{"formula": "Ta2VGa2", "sg": "P4/mbm", "xc": "r2SCAN", "interband ε2 (3 eV)": 14, "interband ε2 (5 eV)": 9.7}
{"formula": "Ca2Nb2O7(110) on a Gd2Sn2O7(110) substrate", "xc": "r²SCAN+rVV10 with HSE06 band edges", "remark": "4f levels left out", "valence offset (film less substrate) [eV]": 1.14, "conduction offset (film less substrate) [eV]": -0.49}
{"formula": "ordered TiGe0.75Si0.25", "sg": "#11", "xc": "r2SCAN", "bulk modulus [GPa]": 141}
{"formula": "CoAg2Cu3Sn6", "sg": "#156", "xc": "AM05", "density of states within about 0.4 eV of the Fermi level [states/eV per atom]": 0.428}
{"formula": "YGeF7", "sg": "P21/c", "case": "at 300 K", "xc": "r2SCAN", "lattice thermal conductivity (a) [W/(m K)]": 3.2, "lattice thermal conductivity (b) [W/(m K)]": 3.1, "lattice thermal conductivity (c) [W/(m K)]": 3.2}
{"formula": "CuAu-I ordered InGaAs2", "sg": "P-4m2", "case": "S on As's site next to a vacancy of As, an ordered alloy", "xc": "HSE06", "remark": "shallow levels aren't counted", "highest stable charge [e]": 2, "lowest stable charge [e]": 0}
{"formula": "AlB2-type MgB2", "xc": "PET-MAD-S 1.6 (machine-learned potential)", "formation energy [eV per atom]": -0.20, "observed": "formation enthalpy -13.3 kcal/mol, or -0.192 eV/atom (298 K)"}
{"formula": "Li6AsS5I", "sg": "#9", "xc": "r2SCAN", "remark": "signs depend on the cell's orientation", "electrons' part of the Pockels coefficient (r33) [pm/V]": 0.23, "electrons' part of the Pockels coefficient (r13) [pm/V]": -0.19, "electrons' part of the Pockels coefficient (r21) [pm/V]": 0.33, "electrons' part of the Pockels coefficient (r11) [pm/V]": 0.29, "electrons' part of the Pockels coefficient (r51) [pm/V]": -0.19, "electrons' part of the Pockels coefficient (r62) [pm/V]": 0.33}
{"formula": "MoPd8", "sg": "#139", "xc": "r2SCAN", "formation energy [eV per atom]": -0.09}
{"formula": "MnU2N3", "sg": "Immm", "xc": "r2SCAN", "sizes of spin moments (with spin-orbit coupling, Mn) [μB]": 2.26, "sizes of spin moments (with spin-orbit coupling, U) [μB]": 1.46, "net spin moment (with spin-orbit coupling) [μB per formula unit]": 1.25}
{"formula": "KAg2SbS4", "sg": "#121", "xc": "r2SCAN", "cohesive energy [eV per atom]": 3.10}
{"formula": "K2TmSbTe4", "sg": "P2/m", "xc": "r²SCAN+rVV10 shifted to the HSE06 gap", "remark": "4f levels left out", "calculated onset above band gap [eV]": 0.16, "onset of direct absorption at 10 per μm [eV]": 2.26, "direct absorption at 589 nm [per μm]": 2.0, "efficiency of an ideal solar cell 0.5 μm thick by direct absorption [%]": 22.6}
{"formula": "CuMg2GaSe4", "sg": "I-4", "xc": "r²SCAN+rVV10 with the gap of HSE06, with independent particles", "film's extinction coefficient k at 633 nm": 0.00, "film's refractive index n at 633 nm": 2.53}
{"formula": "Sc6Al2ON", "sg": "#225", "xc": "r2SCAN", "field gradient Vzz (N) [×10²¹ V/m²]": 0.00}
{"formula": "HfGa2", "sg": "#141", "xc": "HSE06+SOC", "undoped conductivity over relaxation time (a, 300 K) [×10¹⁸ per Ω m s]": 430, "undoped conductivity over relaxation time (a, 600 K) [×10¹⁸ per Ω m s]": 430, "undoped conductivity over relaxation time (a, 900 K) [×10¹⁸ per Ω m s]": 430, "undoped conductivity over relaxation time (c, 300 K) [×10¹⁸ per Ω m s]": 260, "undoped conductivity over relaxation time (c, 600 K) [×10¹⁸ per Ω m s]": 250, "undoped conductivity over relaxation time (c, 900 K) [×10¹⁸ per Ω m s]": 250}
{"formula": "WO(PO4)", "sg": "#19", "xc": "r²SCAN+U", "other spins edge below the valence band top [eV]": 2.03, "other spins edge above the conduction band bottom [eV]": 0.63}
{"formula": "Li3BS3", "sg": "Pnma", "case": "Ce on Li's site, site 8d at 0.17 0.51 0.6, in the growth that favours it most", "xc": "r²SCAN with HSE06 band edges", "formation energy with Fermi level at valence band top (charge +3) [eV]": -1.34, "formation energy with Fermi level at valence band top (charge +2) [eV]": -1.49, "formation energy with Fermi level at valence band top (charge +1) [eV]": 0.80, "formation energy with Fermi level at valence band top (charge 0) [eV]": 3.74, "formation energy with Fermi level at valence band top (charge -1) [eV]": 7.47, "formation energy with Fermi level at valence band top (charge -2) [eV]": 11.78}
{"formula": "FrRbCu2Po2", "sg": "#8", "xc": "r²SCAN+rVV10", "calculated band gap [eV]": 0.08}
{"formula": "C11b WSi2", "case": "positive charge carriers (holes)", "xc": "HSE06+SOC", "Seebeck coefficient at 300 K (doping 1e+18 per cm³) [μV/K]": 0, "Seebeck coefficient at 300 K (doping 1e+19 per cm³) [μV/K]": 0, "Seebeck coefficient at 300 K (doping 1e+20 per cm³) [μV/K]": 0, "Seebeck coefficient at 300 K (doping 1e+21 per cm³) [μV/K]": 1}
{"formula": "MnNiRh2", "sg": "#123", "xc": "r2SCAN", "states at the Fermi level per eV per atom of its element (Mn 3d)": 0.38, "states at the Fermi level per eV per atom of its element (Ni 3d)": 0.91, "states at the Fermi level per eV per atom of its element (Rh 4d)": 0.97}
{"formula": "ordered Sr0.5Ca0.5Sb2", "sg": "#2", "case": "under biaxial strain of +0.5% in the (001) plane", "xc": "PET-OMat-S (machine-learned potential)", "remark": "without LO-TO splitting", "highest zone-center phonon frequency [cm⁻¹]": 156}
{"formula": "NiV3O8", "sg": "C2", "xc": "r²SCAN+U", "electron density of states mass [m_e]": 14, "effective density of conduction states at 300 K [per cm³]": 1.4e+21, "distance to the next conduction band of its spin [eV]": 0.16, "hole mass [m_e]": 10, "hole density of states mass [m_e]": 8.2, "effective density of valence states at 300 K [per cm³]": 5.9e+20}
{"formula": "SrLuAgS3", "sg": "Cmcm", "xc": "PET-OMAD-S (machine-learned potential)", "elastic Debye temperature [K]": 221.2}
{"formula": "CsCl-type TiIr", "case": "(110) facet, TiIr-terminated, with TiIr beneath", "xc": "r2SCAN", "surface energy [J/m²]": 1.52}
{"formula": "Ag6Si2O7", "sg": "#13", "case": "[010] axis strained uniaxially by +3%", "xc": "SCAN", "onset of strong absorption (10 per μm) [eV]": 2.150, "reflectance at 589 nm [%]": 19.31, "refractive index at 589 nm": 2.475, "extinction coefficient at 589 nm": 0.440, "refractive index at 193 nm": 1.867, "extinction coefficient at 193 nm": 0.963}
{"formula": "amorphous 77.3TiO2-18.4Nb2O5-4.3Ta2O5 (mol%)", "xc": "r²SCAN+rVV10", "remark": "a learned potential made the glass", "density [g/cm³]": 4.62}
{"formula": "C17H9F4N", "sg": "P-1", "xc": "r²SCAN+rVV10", "energy above hull [meV/atom]": 307, "cohesive energy [eV/atom]": 5.42, "density [g/cm³]": 1.67}
{"formula": "1T-HfSe2", "sg": "P-3m1", "case": "+1.6% uniaxial strain along [1-100]", "xc": "rev-vdW-DF2", "volume [Å³ per atom]": 25.1}
{"formula": "LaMnO4", "sg": "I41/amd", "xc": "r²SCAN+U", "bulk over shear modulus": 3.47, "longitudinal sound speed [km/s]": 5.70, "transverse sound speed [km/s]": 2.60, "mean sound speed [km/s]": 2.93, "Debye temperature [K]": 354, "minimum lattice thermal conductivity [W/(m K)]": 1.0}
{"formula": "CaY2Te4", "sg": "#10", "case": "temperature: 600 K", "xc": "r²SCAN+rVV10", "lattice thermal conductivity within one 100 nm grain (a) [W/(m K)]": 1.5, "lattice thermal conductivity within one 100 nm grain (b) [W/(m K)]": 1.9, "lattice thermal conductivity within one 100 nm grain (c) [W/(m K)]": 1.1}
{"formula": "Cu2VO3(AsO4)", "sg": "#8", "xc": "r²SCAN+U", "mean spins with what they induce (Cu) [μB]": 1}
{"formula": "Nb3Ni", "sg": "#65", "xc": "r2SCAN", "mean Bader charge (Nb) [e]": 0.25, "mean Bader charge (Ni) [e]": -0.75}